Simulation summary

According to HSE06, NaAgHgGeSSe3 [P1] (-1% biaxial strain in the (010) plane) has a lowest ω_opt(Γ) (< 0 if imaginary) of 27.46 1/cm.